{"compound": "Ag₉GaS₆", "space_group": "P1", "method": "r2SCAN", "EFG V_zz (Ga) [×10²¹ V/m²]": 2.07, "asymmetry parameter η of the Ga EFG tensor": 0.56, "magnitude of e²qQ/h at the Ga site [MHz]": 8.54, "highest-frequency Ga NQR line [MHz]": 4.49}
{"compound": "AgHgF4", "space_group": "I4/mcm", "method": "r2SCAN", "EFG V_zz (Ag) [×10²¹ V/m²]": -10.6, "EFG V_zz (F) [×10²¹ V/m²]": 8.13, "asymmetry parameter η of the F EFG tensor": 0.95}
{"compound": "usovite-type Ba₂CaCuCr₂F₁₄", "method": "r2SCAN+U", "EFG V_zz (Ba) [×10²¹ V/m²]": 5.20, "asymmetry parameter η of the Ba EFG tensor": 0.30, "magnitude of e²qQ/h at the Ba site [MHz]": 29.7, "highest-frequency Ba NQR line [MHz]": 15.1, "EFG V_zz (Ca) [×10²¹ V/m²]": 2.57, "asymmetry parameter η of the Ca EFG tensor": 0.75}
{"compound": "Na₃BaSr₂As₂P", "space_group": "Amm2", "method": "r2SCAN+rVV10", "EFG V_zz (Ba) [×10²¹ V/m²]": 10.5, "asymmetry parameter η of the Ba EFG tensor": 0.19, "magnitude of e²qQ/h at the Ba site [MHz]": 59.9, "highest-frequency Ba NQR line [MHz]": 30.1, "EFG V_zz (Sr) [×10²¹ V/m²]": 5.23, "asymmetry parameter η of the Sr EFG tensor": 0.02}
{"compound": "La4CoPd", "space_group": "C2/c", "method": "r2SCAN", "EFG V_zz (Co) [×10²¹ V/m²]": -7.10, "asymmetry parameter η of the Co EFG tensor": 0.20, "magnitude of e²qQ/h at the Co site [MHz]": 72.1, "highest-frequency Co NQR line [MHz]": 15.4, "EFG V_zz (Pd) [×10²¹ V/m²]": 12.5, "asymmetry parameter η of the Pd EFG tensor": 0.66}
{"compound": "rhombohedral Ba₂BiSbO₆", "method": "r2SCAN", "EFG V_zz (Ba) [×10²¹ V/m²]": 3.38, "asymmetry parameter η of the Ba EFG tensor": 0.00, "magnitude of e²qQ/h at the Ba site [MHz]": 19.3, "highest-frequency Ba NQR line [MHz]": 9.65, "EFG V_zz (Bi) [×10²¹ V/m²]": 0.35, "asymmetry parameter η of the Bi EFG tensor": 0.00}
{"compound": "Ca₂Pd₅As₂", "space_group": "P4/mmm", "method": "r2SCAN", "EFG V_zz (As) [×10²¹ V/m²]": 15.3, "asymmetry parameter η of the As EFG tensor": 0.00, "magnitude of e²qQ/h at the As site [MHz]": 115, "highest-frequency As NQR line [MHz]": 57.5}
{"compound": "Ba₂AgIn₂", "space_group": "C2/m", "method": "r2SCAN", "EFG V_zz (Ag) [×10²¹ V/m²]": 18.3, "asymmetry parameter η of the Ag EFG tensor": 0.10}
{"compound": "Zr2RhIr3Si4", "space_group": "P-4m2", "method": "r2SCAN", "EFG V_zz (Zr) [×10²¹ V/m²]": 4.75, "asymmetry parameter η of the Zr EFG tensor": 0.09, "magnitude of e²qQ/h at the Zr site [MHz]": 20.2, "highest-frequency Zr NQR line [MHz]": 6.05, "asymmetry parameter η of the Rh EFG tensor": 0.00}
{"compound": "Ba₂AsSe₅", "space_group": "Cm", "method": "r2SCAN+rVV10", "EFG V_zz (Ba) [×10²¹ V/m²]": 3.05, "asymmetry parameter η of the Ba EFG tensor": 0.67, "magnitude of e²qQ/h at the Ba site [MHz]": 17.4, "highest-frequency Ba NQR line [MHz]": 9.31, "EFG V_zz (As) [×10²¹ V/m²]": 9.26, "asymmetry parameter η of the As EFG tensor": 0.46}
{"compound": "TlInF₆", "space_group": "P3̄1c", "method": "r2SCAN", "EFG V_zz (Tl) [×10²¹ V/m²]": -5.15, "asymmetry parameter η of the Tl EFG tensor": 0.00, "EFG V_zz (In) [×10²¹ V/m²]": -2.52, "asymmetry parameter η of the In EFG tensor": 0.00, "magnitude of e²qQ/h at the In site [MHz]": 47.1, "highest-frequency In NQR line [MHz]": 7.85}
{"compound": "FeNi₇Pd₂", "space_group": "P2/m", "method": "r2SCAN", "EFG V_zz (Fe) [×10²¹ V/m²]": 2.10, "asymmetry parameter η of the Fe EFG tensor": 0.03, "EFG V_zz (Pd) [×10²¹ V/m²]": 1.76, "asymmetry parameter η of the Pd EFG tensor": 0.37, "magnitude of e²qQ/h at the Pd site [MHz]": 28.1, "highest-frequency Pd NQR line [MHz]": 8.22}
{"compound": "SrLaMnFeO₆", "space_group": "Cm", "method": "r2SCAN+U", "EFG V_zz (Sr) [×10²¹ V/m²]": -2.35, "asymmetry parameter η of the Sr EFG tensor": 0.57, "magnitude of e²qQ/h at the Sr site [MHz]": 17.4, "highest-frequency Sr NQR line [MHz]": 2.82, "EFG V_zz (La) [×10²¹ V/m²]": -4.79, "asymmetry parameter η of the La EFG tensor": 0.68}
{"compound": "C₁₅H₁₂AgF₃N₄O₃S", "space_group": "P1̄", "method": "r2SCAN+rVV10", "EFG V_zz (Ag) [×10²¹ V/m²]": -13.0, "asymmetry parameter η of the Ag EFG tensor": 0.40, "EFG V_zz (S) [×10²¹ V/m²]": -1.81, "asymmetry parameter η of the S EFG tensor": 0.83, "magnitude of e²qQ/h at the S site [MHz]": 3.04, "highest-frequency S NQR line [MHz]": 1.68}
{"compound": "Sc₄Pd₂CuIn", "space_group": "R3̄m", "method": "r2SCAN", "EFG V_zz (Pd) [×10²¹ V/m²]": -0.46, "asymmetry parameter η of the Pd EFG tensor": 0.00, "magnitude of e²qQ/h at the Pd site [MHz]": 7.28, "highest-frequency Pd NQR line [MHz]": 2.18, "EFG V_zz (Cu) [×10²¹ V/m²]": 1.23, "asymmetry parameter η of the Cu EFG tensor": 0.00}
{"compound": "ZrTaFeRu", "space_group": "P4mm", "method": "r2SCAN", "EFG V_zz (Zr) [×10²¹ V/m²]": -1.69, "asymmetry parameter η of the Zr EFG tensor": 0.00, "magnitude of e²qQ/h at the Zr site [MHz]": 7.18, "highest-frequency Zr NQR line [MHz]": 2.16, "EFG V_zz (Ta) [×10²¹ V/m²]": 1.11, "asymmetry parameter η of the Ta EFG tensor": 0.00}
{"compound": "Sc₃Cu₂Ga₉", "space_group": "Immm", "method": "r2SCAN", "EFG V_zz (Cu) [×10²¹ V/m²]": -0.54, "asymmetry parameter η of the Cu EFG tensor": 0.17, "magnitude of e²qQ/h at the Cu site [MHz]": 2.87, "highest-frequency Cu NQR line [MHz]": 1.44}
{"compound": "Pr2AuP2O", "space_group": "C2/m", "method": "r2SCAN", "EFG V_zz (O) [×10²¹ V/m²]": 0.46, "magnitude of e²qQ/h at the O site [MHz]": 0.284, "highest-frequency O NQR line [MHz]": 0.083}
{"compound": "LaRhPdSnAs", "space_group": "P4/nmm", "method": "r2SCAN", "EFG V_zz (La) [×10²¹ V/m²]": -2.00, "asymmetry parameter η of the La EFG tensor": 0.00, "magnitude of e²qQ/h at the La site [MHz]": 9.97, "highest-frequency La NQR line [MHz]": 2.14, "EFG V_zz (Rh) [×10²¹ V/m²]": -3.55, "asymmetry parameter η of the Rh EFG tensor": 0.00}